{"formula": "hexagonal divanadium nitride", "xc": "N12", "unit cell volume (Z = 3) [Å³]": 91.09}
{"formula": "ZnTe (zinc telluride)", "sg": "P63mc", "xc": "RPBE", "unit cell volume (8 atoms) [Å³]": 244.6, "volume per atom [Å³]": 30.58}
{"formula": "IrMg2Si2", "sg": "P4/mbm", "xc": "DFT (r2SCAN)", "unit cell volume [Å³]": 160.8, "number of atoms in the cell": 10, "volume per atom [Å³]": 16.08}
{"formula": "CrTa4", "sg": "R-3m", "xc": "r2SCAN+rVV10", "unit cell volume (hexagonal axes, 15 atoms) [Å³]": 248.9}
{"formula": "rock salt hafnium carbide", "sg": "Fm-3m", "xc": "LAK", "unit cell volume (8 atoms) [Å³]": 101.4}
{"formula": "CoFe3Si4", "sg": "R3", "xc": "DFT-PBEsol", "unit cell volume (hexagonal axes) [Å³]": 256.4, "number of atoms in the cell": 24, "volume per atom [Å³]": 10.68}
{"formula": "CsRbYb2Bi2", "sg": "P4mm", "xc": "r2SCAN+rVV10", "unit cell volume [Å³]": 255.1, "number of atoms in the cell": 6}
{"formula": "BaPt5", "sg": "P6/mmm", "xc": "DFT-PBEsol", "unit cell volume (Z = 1) [Å³]": 113.9, "volume per atom [Å³]": 18.98}